First-principles data

| crystal | symmetry | theory | V(300 K) from first-order QHA with HSE06 [Å³ per atom] | proportion of the positive thermal expansion contribution cancelled by negative-Grüneisen phonons at 300 K in HSE06 [%] |
|---|---|---|---|---|
| Mg2Zn3SeS4 | Cmc21, No. 36 | first-order quasi-harmonic phonons in HSE06 (with r2SCAN's k-mesh correction) | 21.86 | 18 |